First-principles data

a tetragonal ZnSiAs₂(110)/tetragonal BaHI(001) junction was studied in r²SCAN+rVV10, where its work of separation equals 0.179 J/m², its shortest distance across equals 3.50 Å and its interface dipole equals -0.0416 eV.

P63/mmc MoS2(0001) on I-4 InPS4(100) was studied in r²SCAN+rVV10, where its work of separation equals 0.187 J/m², its shortest distance across equals 3.32 Å and its interface dipole equals 0.0549 eV.

Within r²SCAN+rVV10, a cubic AlAs(110)/h-YInO₃(112̄0) junction is found to have a work of separation of 1.37 J/m², a shortest distance across of 1.76 Å and an interface dipole of 1.14 eV.

Within r²SCAN+rVV10, a hexagonal NbN(101̄0)/columbite MgNb₂O₆(100) junction, lattice match 2 (remark: this method failed a lab check: work of separation) is found to have a work of separation of 0.844 J/m².

P63/mmc TlInS2(10-10) on Pnma Ba3GeO(010) was studied in r²SCAN+rVV10, where its work of separation equals 1.12 J/m², its shortest distance across equals 2.14 Å and its interface dipole equals 1.75 eV.

Within r²SCAN+rVV10, the Co(0001)/baddeleyite-structured HfO₂(1̄11) interface (remark: this method failed a lab check: a work of adhesion's change between two substrates) is found to have a work of separation of 1.41 J/m², a work of adhesion (at most twice the metal's surface energy) of 1.41 J/m² and a contact angle of 117 degrees.

a cubic Rb₃AuO(110)/cubic Cs₂TeCl₆(110) junction was studied in r²SCAN+rVV10, where its work of separation equals 0.42 J/m² and its shortest distance across equals 3.13 Å.

a cubic ScS(100)/hexagonal MoTe₂(0001) junction was studied in r²SCAN+rVV10 (remark: this method failed a lab check: work of separation), where its work of separation equals 0.51 J/m².

Within r²SCAN+rVV10, a C15 MgCu₂(100)/orthorhombic Co₂Si(001) junction is found to have a work of separation of 3.11 J/m², a shortest distance across of 2.29 Å and a contact potential of -0.49 eV.

Within r²SCAN+rVV10, F-43m GaAs(110) on Pnma SrTa2O6(100) is found to have a work of separation of 0.94 J/m², a shortest distance across of 2.03 Å and an interface dipole of 1.67 eV.

Within r²SCAN+rVV10, a cubic LaMg(100)/trigonal SrMg₂Sb₂(0001) junction (remark: this method failed a lab check: work of separation) is found to have a work of separation of 1.32 J/m².

Within r²SCAN+rVV10, a tetragonal BaTiO₃(110)/monoclinic La₂Si₂O₇(011) junction is found to have a work of separation of 1.09 J/m², a shortest distance across of 2.31 Å and an interface dipole of 1.68 eV.